Calculations on Be₂AlB₄ in Immm with r2SCAN with the coupling to phonons yield a Sommerfeld coefficient γ in r2SCAN of 3.01 mJ/(mol K²).

With r2SCAN with the coupling to phonons, we obtain for Sr2RuRh4B4 in Fmmm a Sommerfeld coefficient γ in r2SCAN of 19.40 mJ/(mol K²).

Calculations on Zn₈Al in R-3m with r2SCAN with the coupling to phonons yield a Sommerfeld coefficient γ in r2SCAN of 6.61 mJ/(mol K²).

Calculations on PdH in R3m with r2SCAN with the coupling to phonons yield a Sommerfeld coefficient γ in r2SCAN of 2.36 mJ/(mol K²).

Calculations on Li4CuBeSi2 in P-6m2 with r2SCAN with the coupling to phonons yield a Sommerfeld coefficient γ in r2SCAN of 3.58 mJ/(mol K²).

Calculations on Tl₂Sb in P-62m with r2SCAN with the coupling to phonons yield a Sommerfeld coefficient γ in r2SCAN of 4.17 mJ/(mol K²).

With r2SCAN with the coupling to phonons, we obtain for C15 LuRh2 in Fd-3m a Sommerfeld coefficient γ in r2SCAN of 4.63 mJ/(mol K²).

With r2SCAN with the coupling to phonons, we obtain for LiAg2Al in Fm-3m a Sommerfeld coefficient γ in r2SCAN of 3.18 mJ/(mol K²).

With r2SCAN with the coupling to phonons, we obtain for Cu3Au-type Pt₃Zn a Sommerfeld coefficient γ in r2SCAN of 13.78 mJ/(mol K²).

With r2SCAN with the coupling to phonons, we obtain for Ca₂CuH₆ in I4/mmm a Sommerfeld coefficient γ in r2SCAN of 3.70 mJ/(mol K²).

Calculations on IrHg₄ in Im-3m with r2SCAN with the coupling to phonons yield a Sommerfeld coefficient γ in r2SCAN of 6.95 mJ/(mol K²).

Calculations on Li₂Ti₄N₅ in P-3m1 with r2SCAN with the coupling to phonons yield a Sommerfeld coefficient γ in r2SCAN of 15.10 mJ/(mol K²).